* BaPdHg (P6̄m2, #187): PBEsol with the coupling to phonons Sommerfeld coefficient γ 3.78 mJ/(mol K²)
* Ra₃Ba (Pm3̄m, #221): PBEsol with the coupling to phonons Sommerfeld coefficient γ 16.32 mJ/(mol K²)
* YPt₅P (P4/mmm, #123): PBEsol with the coupling to phonons Sommerfeld coefficient γ 4.06 mJ/(mol K²)
* Na₂PdSb (F4̄3m, #216): PBEsol with the coupling to phonons Sommerfeld coefficient γ 7.33 mJ/(mol K²)
* YIr4Cd (F-43m): PBEsol with the coupling to phonons Sommerfeld coefficient γ 50.33 mJ/(mol K²)
* Heusler Ru₂TiGa: PBEsol with the coupling to phonons Sommerfeld coefficient γ 11.36 mJ/(mol K²)
* Ra3Sr (Pm-3m): PBEsol with the coupling to phonons Sommerfeld coefficient γ 19.91 mJ/(mol K²)
* Li₄GaGe₃ (P4/mmm, #123): PBEsol with the coupling to phonons Sommerfeld coefficient γ 8.87 mJ/(mol K²)